| compound | symmetry | method | result |
|---|---|---|---|
| Au4Pd3Zr2 | C2/m | r²SCAN | elastic stiffness constant C11 249 GPa; elastic stiffness constant C12 140 GPa; elastic stiffness constant C13 117 GPa; elastic stiffness constant C22 222 GPa; elastic stiffness constant C23 156 GPa; elastic stiffness constant C33 228 GPa |
| Mg2Sr4Ba3 | C2/m | r²SCAN | elastic stiffness constant C11 18.7 GPa; elastic stiffness constant C12 7.6 GPa; elastic stiffness constant C13 11.5 GPa; elastic stiffness constant C22 23.0 GPa; elastic stiffness constant C23 4.4 GPa; elastic stiffness constant C33 21.2 GPa |
| C10H14 | P21/c | r²SCAN+rVV10 | elastic stiffness constant C44 5.4 GPa; elastic stiffness constant C55 4.4 GPa; elastic stiffness constant C66 4.5 GPa; elastic stiffness constant C15 0.8 GPa; elastic stiffness constant C25 1.0 GPa; elastic stiffness constant C35 1.3 GPa |
| Be2Ge2As3P | C2 | r²SCAN | elastic stiffness constant C44 74.9 GPa; elastic stiffness constant C55 56.6 GPa; elastic stiffness constant C66 73.9 GPa; elastic stiffness constant C15 -12.9 GPa; elastic stiffness constant C25 -0.4 GPa; elastic stiffness constant C35 13.7 GPa |
| Cr3Mg2YS8 | R-3m | r²SCAN | elastic stiffness constant C11 126 GPa; elastic stiffness constant C12 52.1 GPa; elastic stiffness constant C13 51.2 GPa; elastic stiffness constant C33 138 GPa; elastic stiffness constant C44 25.3 GPa; elastic stiffness constant C14 9.6 GPa |
| Ag2HgSnTe2S2 | C2 | r²SCAN+rVV10 | elastic stiffness constant C46 1.2 GPa |
| AuY5 | C2/m | r²SCAN | elastic stiffness constant C46 -4.6 GPa |
| Co2Bi11O20 | P1 | r²SCAN+U | elastic stiffness constant C11 80.1 GPa; elastic stiffness constant C12 31.8 GPa; elastic stiffness constant C13 26.0 GPa; elastic stiffness constant C22 88.6 GPa; elastic stiffness constant C23 22.7 GPa; elastic stiffness constant C33 85.0 GPa |